We ran an optimally tuned hybrid (PBE-based, with a spin-orbit correction) on thorium nitride fluoride (P4/nmm) and found that its min. direct gap minus Eg (optimally tuned hybrid DFT) is 0.05 eV. We ran an optimally tuned hybrid (PBE-based, with a spin-orbit correction) on La2BeO4 (P2_1/c) and found that its min. direct gap minus Eg (optimally tuned hybrid DFT) is 0.01 eV. We ran an optimally tuned hybrid (PBE-based, with a spin-orbit correction) on potassium lanthanum sulfide (R-3m) and found that its min. direct gap minus Eg (optimally tuned hybrid DFT) is 0.31 eV. When SnP7 (R-3) is calculated with an optimally tuned hybrid (PBE-based, with a spin-orbit correction), the min. direct gap minus Eg (optimally tuned hybrid DFT) is 0.00 eV. We ran an optimally tuned hybrid (PBE-based, with a spin-orbit correction) on Li2BaSnSe4 (I-42m) and found that its min. direct gap minus Eg (optimally tuned hybrid DFT) is 0.00 eV. When K3Au3P2 (R-3m) is calculated with an optimally tuned hybrid (PBE-based, with a spin-orbit correction), the min. direct gap minus Eg (optimally tuned hybrid DFT) is 0.00 eV. We ran an optimally tuned hybrid (PBE-based) on KScO2 (R-3m) and found that its min. direct gap minus Eg (optimally tuned hybrid DFT) is 0.54 eV, its tuned short-range Fock exchange fraction α is 26.6 % and its quadratic spread of the Wannier function used to tune the functional is 1.15 Å². When BeIF (P21/c) is calculated with an optimally tuned hybrid (PBE-based, with a spin-orbit correction), the min. direct gap minus Eg (optimally tuned hybrid DFT) is 0.00 eV. We ran an optimally tuned hybrid (PBE-based, with a spin-orbit correction) on ZrSnO4 (Pmn2_1) and found that its min. direct gap minus Eg (optimally tuned hybrid DFT) is 0.00 eV. When Ge2TeI2 (P-3m1) is calculated with an optimally tuned hybrid (PBE-based, with a spin-orbit correction), the min. direct gap minus Eg (optimally tuned hybrid DFT) is 0.00 eV. We ran an optimally tuned hybrid (PBE-based, with a spin-orbit correction) on NaCa2LaS4 (Cmmm) and found that its min. direct gap minus Eg (optimally tuned hybrid DFT) is 0.06 eV. We ran an optimally tuned hybrid (PBE-based, with a spin-orbit correction) on Rb2PbThF8 (Pm) and found that its min. direct gap minus Eg (optimally tuned hybrid DFT) is 0.17 eV.